ordered GeTe0.5Se0.5 in R3m, substitutional F on the Se site, in the growth regime where the defect forms most readily
functional: r²SCAN+rVV10 with HSE06 band edges
formation energy in the +1 charge state with the Fermi level at the valence band maximum: 1.34 eV
formation energy in the 0 charge state with the Fermi level at the valence band maximum: 1.37 eV
formation energy in the -1 charge state with the Fermi level at the valence band maximum: 1.55 eV

CuBeGaSe3 in Cm, substitutional Al on the Be site, in the growth regime where the defect forms most readily
functional: r²SCAN with HSE06 band edges
remark: further charges may be stable
formation energy in the +1 charge state with the Fermi level at the valence band maximum: -0.23 eV
formation energy in the -1 charge state with the Fermi level at the valence band maximum: 3.44 eV